Simulation summary

Nb2Mg [I4/mmm, tetragonal] | GGA-PBEsol | second-order elastic constant C13: 60.80 GPa | second-order elastic constant C33: 95.57 GPa | second-order elastic constant C44: 47.57 GPa | ν_VRH: 0.296 | longitudinal wave velocity of the polycrystalline aggregate: 4.976 km s⁻¹ | speed of sound (shear waves, polycrystal): 2.680 km s⁻¹
CsYTe2 [P6_3/mmc, hexagonal] | GGA-PBEsol | second-order elastic constant C13: 19.22 GPa | second-order elastic constant C33: 55.71 GPa | second-order elastic constant C44: 19.92 GPa | ν_VRH: 0.258 | longitudinal wave velocity of the polycrystalline aggregate: 3.146 km s⁻¹ | speed of sound (shear waves, polycrystal): 1.797 km s⁻¹
BaSrPdGa [R3m, rhombohedral] | GGA-PBEsol | second-order elastic constant C13: 10.31 GPa | second-order elastic constant C33: 20.65 GPa | second-order elastic constant C44: 3.82 GPa | ν_VRH: 0.405 | longitudinal wave velocity of the polycrystalline aggregate: 2.306 km s⁻¹ | speed of sound (shear waves, polycrystal): 0.923 km s⁻¹
Lu2Sc2InN5 [R3m, rhombohedral] | GGA-PBEsol | second-order elastic constant C13: 95.97 GPa | second-order elastic constant C33: 380.5 GPa | second-order elastic constant C44: 114.5 GPa | ν_VRH: 0.226 | longitudinal wave velocity of the polycrystalline aggregate: 6.574 km s⁻¹ | speed of sound (shear waves, polycrystal): 3.910 km s⁻¹
L10 VRh | r²SCAN | second-order elastic constant C13: 191.6 GPa | second-order elastic constant C33: 392.5 GPa | second-order elastic constant C44: 123.1 GPa | ν_VRH: 0.329 | longitudinal wave velocity of the polycrystalline aggregate: 6.364 km s⁻¹ | speed of sound (shear waves, polycrystal): 3.214 km s⁻¹
Cs2PdCdBr6 [I4/mmm] | GGA-PBEsol | second-order elastic constant C13: 7.31 GPa | second-order elastic constant C33: 31.20 GPa | second-order elastic constant C44: 5.05 GPa | ν_VRH: 0.292 | longitudinal wave velocity of the polycrystalline aggregate: 2.454 km s⁻¹ | speed of sound (shear waves, polycrystal): 1.331 km s⁻¹
PdCu2Al [P4/mmm] | GGA-PBEsol | second-order elastic constant C13: 139.0 GPa | second-order elastic constant C33: 210.8 GPa | second-order elastic constant C44: 87.04 GPa | ν_VRH: 0.342